Simulation summary

| crystal | space group | functional | result |
|---|---|---|---|
| SnNi$_{2}$Te$_{3}$ | P$\bar{3}$m1 | r2SCAN+rVV10 | Fermi-level density of states g(E$_{F}$) in the presence of SOC 0.60 per eV per atom |
| C$_{10}$H$_{10}$O$_{4}$Te$_{2}$ | P$\bar{1}$ | evGW0@r2SCAN | calculated VBM–CBM gap 4.92 eV |